At the r²SCAN+U level, AgCoMnCl₆ (P-31c) shows an electric field gradient Vzz at Mn of 0.32 ×10²¹ V/m², an EFG asymmetry (Mn) of 0.00, a Mn quadrupolar coupling magnitude of 2.58 MHz, a highest Mn NQR frequency of 0.774 MHz, an electric field gradient Vzz at Cl of -12.8 ×10²¹ V/m² and an EFG asymmetry (Cl) of 0.66. According to r²SCAN, La₂MgAu₃Al₄ (P-4m2) has a density of states at the Fermi energy including spin-orbit interaction of 0.45 per eV per atom. According to HSE06+BSE, CdBeSSe (Pmn2₁) ((001) in-plane biaxial strain of +0.8%) has a BSE refractive index at 589 nm of 2.682. At the r²SCAN + spin-orbit coupling level, ZrCuSiAs (P4/nmm) (remark: The undoped crystal's own electrons and holes change the coefficient by 10 μV/K or more up to 10²¹ per cm³ at 300 K, up to 10²¹ at 600 K and up to 10²¹ at 900 K, and the second set's often at heavier doping and lower temperature too. Those values, of which some even have their sign reversed, hang on the overlap, and on giving electrons and holes the same relaxation time. r2SCAN can close a real gap. HSE06 gives these bands no gap) shows a Seebeck coefficient S of the undoped material at 600 K of -14 μV/K and a Seebeck coefficient S of the undoped material at 900 K of -18 μV/K. According to HSE06, Sr₂ScGaSe₅ (Cmc2₁) has a theoretical energy band gap of 2.23 eV. At the r²SCAN level, BaAu₂SnGe (P4/nmm) shows an electric field gradient Vzz at Ba of 0.81 ×10²¹ V/m², an EFG asymmetry (Ba) of 0.00, a Ba quadrupolar coupling magnitude of 4.64 MHz, a highest Ba NQR frequency of 2.32 MHz, an electric field gradient Vzz at Sn of 4.56 ×10²¹ V/m² and an EFG asymmetry (Sn) of 0.00. According to r²SCANh, gamma-Sn₃N₄ has a volume of 13.0 Å^3/atom. At the r²SCAN level, the 121Sb Mössbauer spectrum of Sr2Pd5Sb3 (Ibam) shows an average Mössbauer isomer shift (IS) referenced to InSb of 1.23 mm/s. At the LAK level, Nb₆GeSb (P-4m2) (2/2 SL) shows a DOS within ~0.4 eV of EF of 0.840 states/eV per atom. At the r²SCAN+rVV10 with HSE06 band edges level, titanium incorporated on the vanadium sublattice in α-V₂O₅ (Pmmn) (in the growth limit that most favours this defect) shows a formation energy (charge +2, Fermi level at VBM) of -0.89 eV, a formation energy (charge 0, Fermi level at VBM) of 2.11 eV and a formation energy (charge -1, Fermi level at VBM) of 3.43 eV. According to r²SCAN+rVV10 shifted to the HSE06 gap, C6H16Cl4N2Pb (P21/c) has an index of refraction for 589 nm light polarized perpendicular to the bc-plane of 1.76, a refractive index along the b axis at 589 nm of 1.77 and an index of refraction along c at a wavelength of 589 nm of 1.80. At the r²SCAN level, Li₃GdP₂ (P-3m1) shows a net magnetization of 0.00 μB/atom.